[r2SCAN] pyrite-type platinum diarsenide, 300 K: 50% thermal conductivity accumulation frequency at 100 nm grain size = 87 cm^-1, 90% thermal conductivity accumulation frequency at 100 nm grain size = 163 cm^-1
[r2SCAN] O3PdSr (space group Cmcm, no. 63), 300 K: 50% thermal conductivity accumulation frequency at 100 nm grain size = 140 cm^-1, 90% thermal conductivity accumulation frequency at 100 nm grain size = 344 cm^-1
[r2SCAN] CuV(PO4)2 (space group P21/m), at 300 K: 50% thermal conductivity accumulation frequency at 100 nm grain size = 86 cm^-1, 90% thermal conductivity accumulation frequency at 100 nm grain size = 247 cm^-1
[r²SCAN+rVV10] SeSr3Te2 (space group P-3m1, no. 164), 600 K: 50% thermal conductivity accumulation frequency at 100 nm grain size = 62 cm^-1, 90% thermal conductivity accumulation frequency at 100 nm grain size = 107 cm^-1
[r²SCAN+rVV10] Ba6Se5Te (space group C2/m, no. 12), 300 K: 50% thermal conductivity accumulation frequency at 100 nm grain size = 54 cm^-1, 90% thermal conductivity accumulation frequency at 100 nm grain size = 91 cm^-1
[r2SCAN] α-zinc borate phosphate, 300 K: 50% thermal conductivity accumulation frequency at 100 nm grain size = 56 cm^-1, 90% thermal conductivity accumulation frequency at 100 nm grain size = 193 cm^-1
[r²SCAN+rVV10] CrS6Sb2 (space group C2/m, no. 12), 300 K: 50% thermal conductivity accumulation frequency at 100 nm grain size = 65 cm^-1, 90% thermal conductivity accumulation frequency at 100 nm grain size = 135 cm^-1
[r2SCAN] ordered Mg0.5Zn0.5S (space group Pmc21, no. 26), 300 K: 50% thermal conductivity accumulation frequency at 100 nm grain size = 81 cm^-1, 90% thermal conductivity accumulation frequency at 100 nm grain size = 162 cm^-1
[r2SCAN] copper(II) titanate (space group P-1, no. 2), 300 K: 50% thermal conductivity accumulation frequency at 100 nm grain size = 94 cm^-1, 90% thermal conductivity accumulation frequency at 100 nm grain size = 277 cm^-1
[r²SCAN+rVV10] CdBeTe2 (space group I-42d), at 300 K: 50% thermal conductivity accumulation frequency at 100 nm grain size = 45 cm^-1, 90% thermal conductivity accumulation frequency at 100 nm grain size = 127 cm^-1
[r²SCAN+rVV10] AlGa2Sb3 (space group I-4m2, no. 119), 300 K: 50% thermal conductivity accumulation frequency at 100 nm grain size = 60 cm^-1, 90% thermal conductivity accumulation frequency at 100 nm grain size = 115 cm^-1
[r2SCAN] In2O8SnTe (space group Cmmm, no. 65), 300 K: 50% thermal conductivity accumulation frequency at 100 nm grain size = 114 cm^-1, 90% thermal conductivity accumulation frequency at 100 nm grain size = 242 cm^-1
[r²SCAN+U] Cs2F7Mn2Rb (space group I4/mmm, no. 139), 300 K: 50% thermal conductivity accumulation frequency at 100 nm grain size = 51 cm^-1, 90% thermal conductivity accumulation frequency at 100 nm grain size = 242 cm^-1
[r2SCAN] AlCuS4Ti (space group Imma, no. 74), 300 K: 50% thermal conductivity accumulation frequency at 100 nm grain size = 64 cm^-1, 90% thermal conductivity accumulation frequency at 100 nm grain size = 175 cm^-1
[r2SCAN] Ac2CN2S2 (space group C2/m, no. 12), 300 K: 50% thermal conductivity accumulation frequency at 100 nm grain size = 60 cm^-1, 90% thermal conductivity accumulation frequency at 100 nm grain size = 121 cm^-1
[r²SCAN+rVV10] Sb4Th3 (space group I-43d, no. 220), 600 K: 50% thermal conductivity accumulation frequency at 100 nm grain size = 48 cm^-1, 90% thermal conductivity accumulation frequency at 100 nm grain size = 91 cm^-1
[r²SCAN+rVV10] GeO3Sn (space group R-3, no. 148), 600 K: 50% thermal conductivity accumulation frequency at 100 nm grain size = 65 cm^-1, 90% thermal conductivity accumulation frequency at 100 nm grain size = 221 cm^-1
[r²SCAN+U] CoO10P2Ti2 (space group P21/c, no. 14), 600 K: 50% thermal conductivity accumulation frequency at 100 nm grain size = 84 cm^-1, 90% thermal conductivity accumulation frequency at 100 nm grain size = 599 cm^-1
[r²SCAN+rVV10] Bi2Cs2Rb2Zn (space group R-3m, no. 166), 300 K: 50% thermal conductivity accumulation frequency at 100 nm grain size = 20 cm^-1, 90% thermal conductivity accumulation frequency at 100 nm grain size = 42 cm^-1
[r2SCAN] CuO6PtW (space group Pc, no. 7), 300 K: 50% thermal conductivity accumulation frequency at 100 nm grain size = 84 cm^-1, 90% thermal conductivity accumulation frequency at 100 nm grain size = 194 cm^-1
[r2SCAN] As4BeMgSi2 (space group I-4, no. 82), 300 K: 50% thermal conductivity accumulation frequency at 100 nm grain size = 96 cm^-1, 90% thermal conductivity accumulation frequency at 100 nm grain size = 145 cm^-1
[r2SCAN] AsLiSr (space group Pnma, no. 62), 600 K: 50% thermal conductivity accumulation frequency at 100 nm grain size = 62 cm^-1, 90% thermal conductivity accumulation frequency at 100 nm grain size = 120 cm^-1
[r2SCAN] GaO3Y (space group C2/c, no. 15), 600 K: 50% thermal conductivity accumulation frequency at 100 nm grain size = 74 cm^-1, 90% thermal conductivity accumulation frequency at 100 nm grain size = 233 cm^-1
[r²SCAN+U] CaGaMnO5Sr (space group C2, no. 5), 600 K: 50% thermal conductivity accumulation frequency at 100 nm grain size = 66 cm^-1, 90% thermal conductivity accumulation frequency at 100 nm grain size = 360 cm^-1